{"compound": "Y₂PtP", "space_group": "Amm2, orthorhombic", "method": "HSE06 hybrid DFT", "remark": "without LO-TO splitting", "top zone-centre optical mode [1/cm]": 245}
{"compound": "Cs₂SnAs₂O₆", "space_group": "P3̄m1, trigonal", "system": "calculated at 300 K", "method": "r2SCAN meta-GGA", "phonon thermal conductivity (κph) [W/m·K]": 2.3, "isotopically pure lattice thermal conductivity [W/m·K]": 2.3, "κph with boundary scattering for 100 nm grains [W/m·K]": 1.9, "thermal diffusivity due to phonons [mm²/s]": 1.3, "volumetric specific heat at constant volume [MJ/(m³ K)]": 1.82, "heat-capacity-weighted mean anharmonic linewidth relative to frequency (%)": 2.4}
{"compound": "GaO glass (atomic ratio Ga:O = 40:60)", "system": "electrons trapped by the film itself", "method": "HSE06 hybrid DFT", "remark": "this method missed its lab check; a learned potential made the glass", "standard deviation over sites of the vertical charge transition level above the VBM, charge -2 to -1 [eV]": 0.75}
{"compound": "Cd3SbCl3", "space_group": "Pm-3m", "method": "optB88-vdW", "Hill-averaged Poisson ratio": 0.321, "longitudinal acoustic velocity (polycrystalline average) [km s⁻¹]": 3.809, "shear sound speed (polycrystalline) [km s⁻¹]": 1.956, "θD from the mean sound velocity [K]": 217.8}
{"compound": "Sc2Au4ZnGa", "space_group": "P4/mmm", "method": "MS0", "remark": "doubtful: it includes the strain energy of another functional's geometry", "enthalpy of formation [eV per atom]": -0.73}
{"compound": "LiSrPuCl₆", "space_group": "P3̄1c, trigonal", "method": "r2SCAN+rVV10 shifted to the HSE06 gap", "refractive index extrapolated to infinite wavelength": 1.67, "ion-clamped dielectric constant": 2.77, "n at 589 nm": 1.68, "static electronic birefringence": 0.023, "refractive-index anisotropy at 589 nm": 0.025, "Abbe number": 54}
{"compound": "Ca₄ZnCu₅Sn₂", "space_group": "Amm2, orthorhombic", "method": "MS-PBEl", "DOS near EF (about ±0.4 eV) [states/eV per atom]": 0.423}
{"compound": "AlTe", "space_group": "P6₃/mmc, hexagonal", "system": "temperature: 300, bands: hse06, carriers: electrons, doping: 19", "method": "perturbation theory (r2SCAN)", "electronic dielectric constant supplied to AMSET": 7.1}
{"compound": "Ta3Se4", "space_group": "P63/m", "method": "r2SCAN meta-GGA", "total DOS at the Fermi energy calculated with SOC [per eV per atom]": 0.42}
{"compound": "La₂PdPt₄Zn₃", "space_group": "P4̄m2, tetragonal", "method": "r2SCAN meta-GGA", "resistivity × MFP, worst axis [×10⁻¹⁶ Ω m²]": 24.4}
{"compound": "Ca₆Ge₂O", "space_group": "P2₁/c, monoclinic", "method": "r2SCAN meta-GGA", "m*_DOS (electrons) [mₑ]": 0.67, "effective density of states in the conduction band at 300 K [per cm³]": 1.4e+19, "energy separation to the next conduction band [eV]": 0.00, "effective mass of holes [mₑ]": 2.6, "hole density-of-states effective mass [mₑ]": 2.8, "VB effective density of states at 300 K [per cm³]": 1.2e+20}
{"compound": "Pb2Cd2S3Se", "space_group": "R-3m", "system": "+2.4% shear strain between [1-100] and [0001]", "method": "HSE06 hybrid DFT", "average nearest-neighbor distance ⟨dNN⟩ [Å]": 2.829, "minimum distance from S to its nearest neighbors [Å]": 2.741, "longest S bond length in the first coordination shell [Å]": 2.967}
{"compound": "Rb₂Bi(ClO₄)₅", "space_group": "P1̄, triclinic", "method": "r2SCAN meta-GGA", "C11 [GPa]": 19.3, "C12 [GPa]": 10.4, "C13 [GPa]": 11.3, "C22 [GPa]": 28.0, "C23 [GPa]": 10.9, "C33 [GPa]": 29.0}
{"compound": "Mn₃Sn", "space_group": "Fm3̄m, cubic", "system": "under uniaxial strain of -1.5% in the [001] direction", "method": "PBEsol+DMFT", "remark": "not the ground state", "maximum long-time d-shell magnetic moment in the paramagnetic phase [μB]": 3.070, "largest instantaneous d-electron local moment [μB]": 3.335}
{"compound": "LiZrNiGa", "space_group": "F4̄3m, cubic", "method": "r2SCAN meta-GGA", "energy above the convex hull [meV/atom]": 0.0, "energy of cohesion [eV per atom]": 4.24, "crystal density [g/cm3]": 6.71}
{"compound": "LaScMg4", "space_group": "F-43m", "method": "r2SCAN meta-GGA", "unscreened free-electron (Drude) plasma energy [eV]": 3.13, "lowest volume plasmon energy Ep [eV]": 10.95, "plasmonic figure of merit −ε′/ε″ at 633 nm": 0.26, "percentage of solar radiation absorbed by an opaque slab [%]": 35, "T_lum (film thickness 10 nm) [%]": 25, "average interband contribution to Im(ε) in the 800–2500 nm range": 45}